{"compound": "CsTaB2O6", "space_group": "Pmn21", "method": "r²SCAN", "volume of the conventional unit cell (Z = 2) [Å³]": 292.4}
{"compound": "TaBaP2", "space_group": "R-3m, #166", "method": "rev-vdW-DF2", "volume of the conventional unit cell (hexagonal axes) [Å³]": 271.0, "number of atoms in the cell": 12}
{"compound": "Ga2GeO5", "space_group": "Pnnm, #58", "method": "r²SCAN", "volume of the conventional unit cell [Å³]": 393.0, "number of formula units Z": 4, "volume per atom [Å³]": 12.28}
{"compound": "triclinic TaBiO4", "method": "r²SCAN", "volume of the conventional unit cell [Å³]": 326.9, "number of atoms in the cell": 24}